{"compound": "matlockite-type SrClF", "space_group": "P4/nmm", "system": "Fᵢ center, in the growth regime where the defect forms most readily", "method": "r2SCAN with HSE06 band edges", "remark": "further charges may be stable", "E_form at the VBM (q = +1) [eV]": 1.22, "E_form at the VBM (q = 0) [eV]": 3.04, "E_form at the VBM (q = -1) [eV]": 5.03}
{"compound": "Cu2CdSiSe3S", "space_group": "Cm", "system": "N on S's site, in the growth that favours it most", "method": "r2SCAN with HSE06 band edges", "E_form at the VBM (q = 0) [eV]": 3.33, "E_form at the VBM (q = -1) [eV]": 3.42}
{"compound": "ScInO3", "space_group": "R-3", "system": "Zr on Sc's site, in the growth that favours it most", "method": "r2SCAN with HSE06 band edges", "remark": "further charges may be stable", "E_form at the VBM (q = +1) [eV]": -3.19, "E_form at the VBM (q = -1) [eV]": 6.66}
{"compound": "B-Ta₂O₅", "system": "Au_Ta center, in the growth regime where the defect forms most readily", "method": "r2SCAN with HSE06 band edges", "E_form at the VBM (q = +3) [eV]": 2.75, "E_form at the VBM (q = +1) [eV]": 3.50, "E_form at the VBM (q = 0) [eV]": 4.48, "E_form at the VBM (q = -1) [eV]": 6.63, "E_form at the VBM (q = -2) [eV]": 8.92, "E_form at the VBM (q = -3) [eV]": 12.11}
{"compound": "tetragonal Al₃AgAs₂Te₂", "space_group": "P-4m2", "system": "Sr_Ag center, in the growth regime where the defect forms most readily", "method": "r2SCAN+rVV10 with HSE06 band edges", "E_form at the VBM (q = +1) [eV]": 1.31, "E_form at the VBM (q = 0) [eV]": 2.79}
{"compound": "β-Li3TaO4", "space_group": "C2/c", "system": "C on O's site, site 8f at 0.17 0.38 0.86, in the growth that favours it most", "method": "r2SCAN with HSE06 band edges", "E_form at the VBM (q = +4) [eV]": -7.36, "E_form at the VBM (q = +3) [eV]": -3.93, "E_form at the VBM (q = +1) [eV]": 1.96, "E_form at the VBM (q = -1) [eV]": 7.90, "E_form at the VBM (q = -2) [eV]": 11.35}
{"compound": "orthorhombic CaSrSi", "space_group": "Pnma", "system": "Hᵢ center, in the growth regime where the defect forms most readily", "method": "r2SCAN with HSE06 band edges", "remark": "further charges may be stable", "E_form at the VBM (q = +1) [eV]": 0.28, "E_form at the VBM (q = -1) [eV]": 1.21}
{"compound": "BaAg2SnSe4", "space_group": "I222", "system": "La on Ba's site, in the growth that favours it most", "method": "r2SCAN+rVV10 with HSE06 band edges", "remark": "further charges may be stable", "E_form at the VBM (q = +1) [eV]": 0.80, "E_form at the VBM (q = -1) [eV]": 1.97}
{"compound": "orthorhombic SnBeAsP", "space_group": "I2₁2₁2₁", "system": "Vac_P center, in the growth regime where the defect forms most readily", "method": "r2SCAN with HSE06 band edges", "E_form at the VBM (q = +1) [eV]": 1.07, "E_form at the VBM (q = 0) [eV]": 1.55, "E_form at the VBM (q = -1) [eV]": 2.41}
{"compound": "AgCuAl2Te4", "space_group": "I-42m", "system": "Sr on Ag's site, in the growth that favours it most", "method": "r2SCAN+rVV10 with HSE06 band edges", "E_form at the VBM (q = +1) [eV]": 1.56, "E_form at the VBM (q = 0) [eV]": 3.02, "E_form at the VBM (q = -1) [eV]": 4.72}
{"compound": "orthorhombic Au₂BaP₄", "space_group": "Fddd", "system": "C_P center, in the growth regime where the defect forms most readily", "method": "r2SCAN with HSE06 band edges", "E_form at the VBM (q = +1) [eV]": 1.91, "E_form at the VBM (q = 0) [eV]": 2.08, "E_form at the VBM (q = -1) [eV]": 2.66}
{"compound": "monoclinic TiZr₄Pb₅O₁₅", "space_group": "Cm", "system": "Vac_O center, 4b position, fractional coordinates 0.16, 0.24, 0.12, optimal growth conditions for forming the defect", "method": "r2SCAN with HSE06 band edges", "remark": "further charges may be stable", "E_form at the VBM (q = +2) [eV]": -3.12, "E_form at the VBM (q = +1) [eV]": -0.03, "E_form at the VBM (q = 0) [eV]": 2.88}
{"compound": "trigonal MgSr₂H₆", "space_group": "P-3m1", "system": "Vac_Mg center, at the chemical potentials of the host's decomposition phases", "method": "r2SCAN with HSE06 band edges", "remark": "further charges may be stable", "E_form at the VBM (q = +2) [eV]": -0.58, "E_form at the VBM (q = +1) [eV]": 1.85, "E_form at the VBM (q = 0) [eV]": 2.46, "E_form at the VBM (q = -2) [eV]": 7.03}
{"compound": "Pb(OH)I", "space_group": "Pnma", "system": "C on O's site, in equilibrium with the phases into which the crystal would decompose", "method": "r2SCAN with HSE06 band edges", "E_form at the VBM (q = -2) [eV]": 9.18}
{"compound": "trigonal La₂O₂Se", "space_group": "P-3m1", "system": "O_Se center, in the growth regime where the defect forms most readily", "method": "r2SCAN with HSE06 band edges", "remark": "further charges may be stable", "E_form at the VBM (q = 0) [eV]": 0.72}
{"compound": "C6H3N2SBr", "space_group": "P-1", "system": "O on N's site, site 2i at 0.31 0.73 0.94, in equilibrium with the phases into which the crystal would decompose", "method": "r2SCAN+rVV10 with HSE06 band edges", "remark": "further charges may be stable", "E_form at the VBM (q = +1) [eV]": 0.28, "E_form at the VBM (q = 0) [eV]": 1.32, "E_form at the VBM (q = -1) [eV]": 5.15}
{"compound": "Rb2Li14Pb3O14", "space_group": "Immm", "system": "F on O's site, site 8m at 0.29 0 0.25, in the growth that favours it most", "method": "r2SCAN with HSE06 band edges", "remark": "further charges may be stable", "E_form at the VBM (q = +1) [eV]": -1.43, "E_form at the VBM (q = -1) [eV]": 4.17}
{"compound": "orthorhombic MoWSe₄", "space_group": "Cmm2", "system": "W_Mo center, in the growth regime where the defect forms most readily", "method": "r2SCAN+rVV10 with HSE06 band edges", "E_form at the VBM (q = 0) [eV]": 0.04}
{"compound": "antiperovskite Ca3SnO", "space_group": "Pm-3m", "system": "Sn vacancy, in the growth that favours it most", "method": "r2SCAN with HSE06 band edges", "remark": "further charges may be stable", "E_form at the VBM (q = +3) [eV]": 1.80, "E_form at the VBM (q = +2) [eV]": 1.12, "E_form at the VBM (q = +1) [eV]": 1.48, "E_form at the VBM (q = 0) [eV]": 1.84}
{"compound": "anorthite (Al₂CaSi₂O₈)", "space_group": "P-1", "system": "Vac_O center, Wyckoff position 2i (0.01, 0.07, 0.33), at the chemical potential limit that most favours the defect", "method": "r2SCAN with HSE06 band edges", "remark": "further charges may be stable", "E_form at the VBM (q = +2) [eV]": -4.53, "E_form at the VBM (q = +1) [eV]": -1.12, "E_form at the VBM (q = 0) [eV]": 1.19}
{"compound": "orthorhombic SbO₅As", "space_group": "P2₁2₁2₁", "system": "Asᵢ center, in the growth regime where the defect forms most readily", "method": "r2SCAN with HSE06 band edges", "remark": "further charges may be stable", "E_form at the VBM (q = +3) [eV]": -4.34, "E_form at the VBM (q = +2) [eV]": -1.95, "E_form at the VBM (q = +1) [eV]": -0.28}
{"compound": "monoclinic CdCu₂GeTeSe₃", "space_group": "Cm", "system": "F_Te center, in the growth regime where the defect forms most readily", "method": "r2SCAN+rVV10 with HSE06 band edges", "E_form at the VBM (q = +1) [eV]": 0.99, "E_form at the VBM (q = -1) [eV]": 2.14}
{"compound": "cubic Al₄SbAs₃", "space_group": "P-43m", "system": "Mg_Al center, in the growth regime where the defect forms most readily", "method": "r2SCAN+rVV10 with HSE06 band edges", "remark": "further charges may be stable", "E_form at the VBM (q = 0) [eV]": 1.30, "E_form at the VBM (q = -1) [eV]": 1.43}
{"compound": "monoclinic BeSiAsP", "space_group": "Cc", "system": "Si_Be center, in the growth regime where the defect forms most readily", "method": "r2SCAN with HSE06 band edges", "remark": "further charges may be stable", "E_form at the VBM (q = +2) [eV]": -0.61, "E_form at the VBM (q = +1) [eV]": 0.76, "E_form at the VBM (q = 0) [eV]": 2.43}
{"compound": "cubic Be₂C", "space_group": "Fm-3m", "system": "Hᵢ center, in the growth regime where the defect forms most readily", "method": "r2SCAN with HSE06 band edges", "E_form at the VBM (q = +1) [eV]": 2.16, "E_form at the VBM (q = -1) [eV]": 5.18}
{"compound": "orthorhombic Zr₃O₃N₂", "space_group": "Cmcm", "system": "Nᵢ center, in the growth regime where the defect forms most readily", "method": "r2SCAN with HSE06 band edges", "remark": "further charges may be stable", "E_form at the VBM (q = +3) [eV]": -0.98, "E_form at the VBM (q = +2) [eV]": 0.50, "E_form at the VBM (q = +1) [eV]": 1.76, "E_form at the VBM (q = 0) [eV]": 3.35, "E_form at the VBM (q = -1) [eV]": 5.33, "E_form at the VBM (q = -2) [eV]": 9.07}
{"compound": "SrZn2As2", "space_group": "P-3m1", "system": "La on Sr's site, in the growth that favours it most", "method": "r2SCAN with HSE06 band edges", "E_form at the VBM (q = +1) [eV]": -0.42, "E_form at the VBM (q = 0) [eV]": 0.71}
{"compound": "monoclinic Sn₂Zn₂As₃N", "space_group": "C2", "system": "Vac_Sn center, at the chemical potentials of the host's decomposition phases", "method": "r2SCAN with HSE06 band edges", "remark": "further charges may be stable", "E_form at the VBM (q = +2) [eV]": 1.39, "E_form at the VBM (q = 0) [eV]": 1.47}
{"compound": "monoclinic GaCuOS", "space_group": "P2₁/c", "system": "Vac_Ga center, in the growth regime where the defect forms most readily", "method": "r2SCAN with HSE06 band edges", "remark": "further charges may be stable", "E_form at the VBM (q = -2) [eV]": 4.08, "E_form at the VBM (q = -3) [eV]": 4.77}
{"compound": "hexagonal NaPO₃NH₃", "space_group": "P6₃", "system": "N_O center, at the chemical potentials of the host's decomposition phases", "method": "r2SCAN with HSE06 band edges", "E_form at the VBM (q = 0) [eV]": 2.96, "E_form at the VBM (q = -1) [eV]": 5.25}
{"compound": "hexagonal WZnN₂", "space_group": "P6₃/mmc", "system": "N_Zn center, at the chemical potentials of the host's decomposition phases", "method": "r2SCAN with HSE06 band edges", "E_form at the VBM (q = -3) [eV]": 3.96}
{"compound": "monoclinic La₂Si₂O₇", "space_group": "C2/m", "system": "Mg_La center, in the growth regime where the defect forms most readily", "method": "r2SCAN with HSE06 band edges", "remark": "further charges may be stable", "E_form at the VBM (q = 0) [eV]": 2.37, "E_form at the VBM (q = -1) [eV]": 4.01}